DFT results

At the r²SCAN level, Rh4YLa2As3 (P-4m2) shows a lanthanum 5d occupation number per atom of 2.1, a La 5d-band center vs. EF (occupied states) of -2.75 eV, a lanthanum 4f occupation number per atom of 0.2, a La 4f-band center vs. EF (occupied states) of -1.93 eV, an yttrium 4d occupation number per atom of 2.1 and an Y 4d-band center vs. EF (occupied states) of -2.96 eV.
According to r²SCAN, La2Au2Zn (C2/m) has a zinc 3d occupation number per atom of 9.9 and a Zn 3d-band center vs. EF (occupied states) of -7.52 eV.
At the r2SCAN+rVV10 level, Bi5NiBa2 (I4mm) shows a barium 5p occupation number per atom of 6.0, a Ba 5p-band center vs. EF (occupied states) of -13.88 eV, a nickel 3d occupation number per atom of 9.0, a Ni 3d-band center vs. EF (occupied states) of -1.61 eV, a bismuth 6s occupation number per atom of 1.9 and a Bi 6s-band center vs. EF (occupied states) of -10.75 eV.
At the r²SCAN level, SnK2S6O21 (P-3) shows a potassium 3p occupation number per atom of 6.0, a K 3p-band center vs. VBM (occupied states) of -10.05 eV, a tin 5s occupation number per atom of 0.6, a Sn 5s-band center vs. VBM (occupied states) of -9.03 eV, a tin 5p occupation number per atom of 1.0 and a Sn 5p-band center vs. VBM (occupied states) of -6.76 eV.
At the r²SCAN level, La2Pd3ZnAs4 (P-4m2) shows a zinc 3d occupation number per atom of 10, a Zn 3d-band center vs. EF (occupied states) of -8.08 eV, an arsenic 4s occupation number per atom of 1.6, an As 4s-band center vs. EF (occupied states) of -11.64 eV, an arsenic 4p occupation number per atom of 3.7 and an As 4p-band center vs. EF (occupied states) of -3.96 eV.
According to r²SCAN, ZnHf4C2N (R-3m) has a nitrogen 2p occupation number per atom of 4.2 and a N 2p-band center vs. EF (occupied states) of -4.82 eV.
According to r²SCAN, InCuNiMg (F-43m) has an indium 5p occupation number per atom of 3.1 and an In 5p-band center vs. EF (occupied states) of -3.34 eV.
At the r²SCAN level, Cu2PtLa2 (C2/m) shows a copper 3d occupation number per atom of 9.7 and a Cu 3d-band center vs. EF (occupied states) of -3.06 eV.